- SnP2SeS5 (P1, no. 1): HSE06+D3 net moment 0.00 μB/formula unit
- BaAuH (P4/nmm): r²SCAN M_tot per f.u. 0.00 μB
- MgPdCuAu (P4/nmm): r²SCAN net moment 0.00 μB/formula unit
- TlSc2InTe4 (R-3m, no. 166): r2SCAN+rVV10 total moment μ_tot 0.00 μB per formula unit
- tetragonal tungsten bronze Sr3Nb5O15: r²SCAN total spin moment 0.00 μB per formula unit
- hexagonal BaCoO3: LDA M_tot per f.u. 0.98 μB
- BaScTi5O3N5 (I4/mmm, no. 139): r²SCAN total spin moment 0.00 μB/formula unit
- AgCuPO4 (C2/m, no. 12): r2SCAN+rVV10 M_tot per f.u. 0.00 μB
- CsIO3 (R3m, no. 160): r²SCAN magnetic moment per formula unit 0.00 μB
- Th2N3H (P3m1, no. 156): r2SCAN+rVV10 magnetic moment 0.00 μB/formula unit
- ScPaF8 (P4/mcc, no. 124): r²SCAN total spin moment per formula unit 0.00 μB
- Ge3WO6 (C2/c, no. 15): r2SCAN+rVV10 magnetic moment 0.00 μB/formula unit